First-principles data

With PBE, we obtain for IrRu (P4/mmm, #123) a unit-cell volume (Z = 1) of 28.27 Å³. With optB86b-vdW, we obtain for Cu2P (Fm-3m) a volume of the conventional unit cell (12 atoms) of 163.6 Å³. Calculations on TaBSi<sub>2</sub> (P3m1, #156) with PBEsol yield a unit cell volume (4 atoms) of 54.32 Å³. Calculations on BAlAsSb (R3m, #160) with MACE-MPA-0 (machine-learned potential) yield a cell volume V (hexagonal axes, Z = 3) of 252.0 Å³. With TPSS, we obtain for cubic perovskite TlGeI<sub>3</sub> a volume of the conventional unit cell of 198.5 Å³, a number of formula units Z of 1 and a volume per atom of 39.70 Å³. Calculations on PaNiHgSe<sub>3</sub> (P-1, #2) with r2SCAN+rVV10 yield a unit cell volume of 337.0 Å³ and a number of atoms in the cell of 12. Calculations on ordered Sc<sub>0.5</sub>Ga<sub>0.5</sub>N (R-3m, #166) with PBE yield a unit cell volume (hexagonal axes, 12 atoms) of 128.6 Å³. Calculations on PtHfSi (Pnma, #62) with r2SCAN+SOC yield a unit cell volume (Z = 4) of 191.4 Å³ and a volume per atom of 15.95 Å³. Calculations on Mg<sub>2</sub>SO (Cmmm, #65) with r2SCAN+D3(BJ) yield a unit cell volume of 273.4 Å³ and a number of atoms in the cell of 16. Calculations on Nb<sub>15</sub>HfNi<sub>8</sub>O<sub>48</sub> (P1, #1) with r2SCAN+U yield a unit cell volume of 805.0 Å³ and a number of formula units Z of 1. With PET-OMat-S (machine-learned potential), we obtain for ordered CsHf<sub>0.5</sub>Ti<sub>0.5</sub>Br<sub>3</sub> (P-3m1, #164) a unit cell volume of 340.2 Å³, a number of atoms in the cell of 10 and a volume per atom of 34.02 Å³. With r2SCAN, we obtain for TcO(SO<sub>4</sub>)·H<sub>2</sub>O (C2/m, #12) a unit cell volume (40 atoms) of 479.2 Å³ and a volume per atom of 11.98 Å³. Calculations on Zr<sub>2</sub>KO<sub>2</sub>N (R3m, #160) with r2SCAN yield a unit cell volume (hexagonal axes) of 484.9 Å³, a number of atoms in the cell of 36 and a volume per atom of 13.47 Å³. With r2SCAN, we obtain for WFeN<sub>2</sub> (P6<sub>3</sub>/mmc, #194) a unit cell volume of 78.48 Å³, a number of atoms in the cell of 8 and a volume per atom of 9.810 Å³. With r2SCAN, we obtain for Pd<sub>2</sub>Ca<sub>2</sub>Ge<sub>3</sub> (Cmcm, #63) a unit cell volume of 549.6 Å³, a number of atoms in the cell of 28 and a volume per atom of 19.63 Å³. With rSCAN, we obtain for CrTaC2 (P4/mmm) a volume of the unit cell of 41.36 Å³ and a number of atoms in the cell of 4. With PBE, we obtain for Ga<sub>3</sub>PAs<sub>2</sub> (Cc, #9) a cell volume V (24 atoms) of 544.6 Å³ and a volume per atom of 22.69 Å³. With PBEsol, we obtain for ordered Sn<sub>0.25</sub>Si<sub>0.75</sub> (Pm, #6) a cell volume V (12 atoms) of 278.9 Å³. Calculations on GeTiO<sub>3</sub> (Amm2, #38) with r2SCAN yield a unit cell volume (Z = 2) of 121.7 Å³ and a volume per atom of 12.17 Å³. With PBEsol, we obtain for half-Heusler BiNiSc a cell volume V (Z = 4) of 234.5 Å³. Calculations on KLi<sub>2</sub>NaI<sub>4</sub> (I-42m, #121) with SevenNet-0 (machine-learned potential) yield a unit cell volume of 690.3 Å³ and a number of formula units Z of 2. Calculations on K<sub>2</sub>GeF<sub>6</sub> (Fm-3m, #225) with r2SCAN yield a unit cell volume (Z = 4) of 538.3 Å³. Calculations on 2H-GaAs with MACE-MPA-0 (machine-learned potential) yield a cell volume V (Z = 2) of 94.81 Å³ and a volume per atom of 23.70 Å³. With PBE, we obtain for SnO2 (P3121) a cell volume V (Z = 3) of 165.0 Å³.